| compound | space group | theory | principal component of the electric field gradient at the boron site [×10²¹ V/m²] | boron electric field gradient (EFG) asymmetry parameter | absolute value of eQV_zz/h at the boron nucleus [MHz] | highest pure quadrupole resonance frequency of boron [MHz] |
|---|---|---|---|---|---|---|
| CePt2B | #180 | r2SCAN | 0.89 | 0.56 | 0.871 | 0.458 |